compound & symmetry & system & functional & remark & result \\
\hline
zinc-blende ZnS & F-43m & Ge at the S position (Ge_S) & DD-RSH-CAM & - & donor level (0/1+) above E_v 1.86 eV; donor level (0/1+) below E_c 2.23 eV; acceptor level (1-/0) above E_v 2.49 eV; acceptor level (1-/0) below E_c 1.60 eV; double acceptor level (2-/1-) above E_v 3.26 eV; double acceptor level (2-/1-) below E_c 0.82 eV \\
RbBSe3 & P21/c & As at the Se position (As_Se), site multiplicity 4, Wyckoff letter e, coordinates 0.44 0.68 0.68 & r2SCAN+rVV10 with HSE06 band edges & - & donor level (0/1+) above E_v 0.52 eV; donor level (0/1+) below E_c 1.98 eV; acceptor level (1-/0) above E_v 0.88 eV; acceptor level (1-/0) below E_c 1.62 eV \\
ScVO4 & Cmcm & Mg on Sc's site & HSE06 hybrid DFT & - & donor level (0/1+) above E_v 0.73 eV; donor level (0/1+) below E_c 3.90 eV; acceptor level (1-/0) above E_v 0.77 eV; acceptor level (1-/0) below E_c 3.86 eV \\
Ca11Al14O32 & C2 & Ca-on-Al antisite defect (Ca_Al), 4c lattice site at (0.02, 0.13, 0.29) in reduced coordinates & r2SCAN with HSE06 band edges & further charges may be stable & acceptor level (1-/0) above E_v 2.14 eV; acceptor level (1-/0) below E_c 2.75 eV \\
ordered Mg0.25Zn0.75Se & I-42m & H in an interstitial position (H_i) & DD-RSH-CAM & - & transition level (1-/1+) above E_v 2.21 eV; transition level (1-/1+) below E_c 1.18 eV \\
CaIn2S4 & Cccm & S-on-In antisite defect (S_In) & HSE06 hybrid DFT & - & transition level (1-/1+) above E_v 1.20 eV; transition level (1-/1+) below E_c 1.90 eV \\
TeO2 & Fdd2 & Sn at the Te position (Sn_Te) & DD-RSH-CAM & further charges may be stable & acceptor level (1-/0) above E_v 3.12 eV; acceptor level (1-/0) below E_c 2.37 eV; double acceptor level (2-/1-) above E_v 3.17 eV; double acceptor level (2-/1-) below E_c 2.32 eV \\
BiGaTeO6 & P312 & vacant Te site (Vac_Te) & r2SCAN with HSE06 band edges & - & double acceptor level (2-/1-) above E_v 1.10 eV; double acceptor level (2-/1-) below E_c 2.49 eV; transition level (5-/2-) above E_v 1.29 eV; transition level (5-/2-) below E_c 2.30 eV; transition level (6-/5-) above E_v 1.34 eV; transition level (6-/5-) below E_c 2.24 eV \\